Q: What does r2SCAN + spin-orbit coupling give for CaCu2O4 (Pmna) (remark: The undoped crystal's own electrons and holes change the coefficient by 10 μV/K or more up to 10¹⁹ per cm³ at 900 K, and the second set's often at heavier doping and lower temperature too. Those values, of which some even have their sign reversed, hang on the gap, and on giving electrons and holes the same relaxation time. r2SCAN usually makes a gap too narrow)?
A: The σa/τ (undoped, 600 K) is 0.00059 ×10¹⁸ per Ω m s, the σa/τ (undoped, 900 K) is 0.041 ×10¹⁸ per Ω m s, the undoped electrical conductivity over relaxation time along the b axis at 600 K is 0.00011 ×10¹⁸ per Ω m s, the undoped electrical conductivity over relaxation time along the b axis at 900 K is 0.0062 ×10¹⁸ per Ω m s, the σc/τ (undoped, 600 K) is 0.00016 ×10¹⁸ per Ω m s and the σc/τ (undoped, 900 K) is 0.012 ×10¹⁸ per Ω m s.

Q: What does HSE06 + spin-orbit coupling give for orthorhombic SnAu2CaS4 (I222, #23)?
A: The σa/τ (undoped, 900 K) is 4.2e-05 ×10¹⁸ per Ω m s, the undoped electrical conductivity over relaxation time along the b axis at 900 K is 6.1e-05 ×10¹⁸ per Ω m s and the σc/τ (undoped, 900 K) is 3.6e-05 ×10¹⁸ per Ω m s.

Task: estimate the HSE06 + spin-orbit coupling result for GeAs2-type SiP2.
Answer: undoped conductivity σ divided by scattering time τ at 900 K 0.00013 ×10¹⁸ per Ω m s

Q: What does r2SCAN + spin-orbit coupling give for orthorhombic Sb2Se3 (Fdd2, #43) (remark: The undoped crystal's own electrons and holes change the coefficient by 10 μV/K or more up to 10¹⁸ per cm³ at 300 K, up to 10¹⁹ at 600 K and up to 10²⁰ at 900 K, and the second set's often at heavier doping and lower temperature too. Those values, of which some even have their sign reversed, hang on the gap, and on giving electrons and holes the same relaxation time. r2SCAN usually makes a gap too narrow. HSE06 gives these bands a gap of 0.39 eV)?
A: The undoped conductivity σ divided by scattering time τ at 300 K is 0.038 ×10¹⁸ per Ω m s, the undoped conductivity σ divided by scattering time τ at 600 K is 0.71 ×10¹⁸ per Ω m s and the undoped conductivity σ divided by scattering time τ at 900 K is 2.8 ×10¹⁸ per Ω m s.

Task: estimate the r2SCAN + spin-orbit coupling result for rhombohedral Li2Si (R-3m, #166) (remark: The undoped crystal's own electrons and holes change the coefficient by 10 μV/K or more up to 10²¹ per cm³ at 300 K, up to 10²¹ at 600 K and up to 10²¹ at 900 K, and the second set's often at heavier doping and lower temperature too. Those values, of which some even have their sign reversed, hang on the overlap, and on giving electrons and holes the same relaxation time. r2SCAN can close a real gap. HSE06 gives these bands no gap).
Answer: σa/τ (undoped, 300 K) 470 ×10¹⁸ per Ω m s, σa/τ (undoped, 600 K) 470 ×10¹⁸ per Ω m s, σa/τ (undoped, 900 K) 460 ×10¹⁸ per Ω m s, σc/τ (undoped, 300 K) 120 ×10¹⁸ per Ω m s, σc/τ (undoped, 600 K) 120 ×10¹⁸ per Ω m s and σc/τ (undoped, 900 K) 120 ×10¹⁸ per Ω m s

Task: estimate the HSE06 + spin-orbit coupling result for triclinic As2Se3 (P-1, #2).
Answer: undoped conductivity σ divided by scattering time τ at 900 K 6e-05 ×10¹⁸ per Ω m s

Task: estimate the r2SCAN + spin-orbit coupling result for triclinic AuPS4 (P-1, #2) (remark: The undoped crystal's own electrons and holes change the coefficient by 10 μV/K or more up to 10¹⁸ per cm³ at 900 K, and the second set's often at heavier doping and lower temperature too. Those values hang on the gap, and on giving electrons and holes the same relaxation time. r2SCAN usually makes a gap too narrow. HSE06 gives these bands a gap of 1.90 eV).
Answer: undoped conductivity σ divided by scattering time τ at 600 K 6.1e-05 ×10¹⁸ per Ω m s and undoped conductivity σ divided by scattering time τ at 900 K 0.0048 ×10¹⁸ per Ω m s

Q: What does r2SCAN + spin-orbit coupling give for Sr2AlSiP (P21/m) (remark: The undoped crystal's own electrons and holes change the coefficient by 10 μV/K or more up to 10¹⁸ per cm³ at 600 K and up to 10¹⁹ at 900 K, and the second set's often at heavier doping and lower temperature too. Those values hang on the gap, and on giving electrons and holes the same relaxation time. r2SCAN usually makes a gap too narrow. HSE06 gives these bands a gap of 0.73 eV)?
A: The lowest principal conductivity over scattering time at 300 K without doping is 0.00019 ×10¹⁸ per Ω m s, the lowest principal conductivity over scattering time at 600 K without doping is 0.036 ×10¹⁸ per Ω m s and the lowest principal conductivity over scattering time at 900 K without doping is 0.24 ×10¹⁸ per Ω m s.